DFT results

| formula | space group | theory | result |
|---|---|---|---|
| orthorhombic Ag2Ca3Ge3 | #63 | r2SCAN | interband ε2 at 0.5 eV 21; interband ε2 at 0.75 eV 25; interband ε2 at 1 eV 15; interband ε2 at 1.25 eV 10; interband ε2 at 1.5 eV 12; interband ε2 at 2 eV 18 |
| tetragonal ZnCa4Ba | #123 | r2SCAN | interband ε2 at 3 eV 3.6; interband ε2 at 5 eV 2.9 |
| BaPtGe2 | Cmcm | r2SCAN | interband ε2 at 3 eV 9.8; interband ε2 at 5 eV 6.6 |
| cubic AuCaBa2O6 | #225 | r2SCAN | interband ε2 at 3 eV 0.89; interband ε2 at 5 eV 1.7 |
| hexagonal Zn6YSr2 | #191 | r2SCAN | interband ε2 at 0.5 eV 50; interband ε2 at 0.75 eV 32; interband ε2 at 1 eV 27; interband ε2 at 1.25 eV 23; interband ε2 at 1.5 eV 15; interband ε2 at 2 eV 7.1 |
| monoclinic MoVY2Si2C | #8 | r2SCAN | interband ε2 at 0.5 eV 34; interband ε2 at 0.75 eV 30; interband ε2 at 1 eV 24; interband ε2 at 1.25 eV 24; interband ε2 at 1.5 eV 21; interband ε2 at 2 eV 21 |
| tetragonal BiAu2Dy5 | #140 | r2SCAN | interband ε2 at 3 eV 9.0; interband ε2 at 5 eV 7.6 |
| tetragonal InMo4Ti5 | #123 | r2SCAN | interband ε2 at 0.5 eV 79; interband ε2 at 0.75 eV 60; interband ε2 at 1 eV 42; interband ε2 at 1.25 eV 27; interband ε2 at 1.5 eV 24; interband ε2 at 2 eV 19 |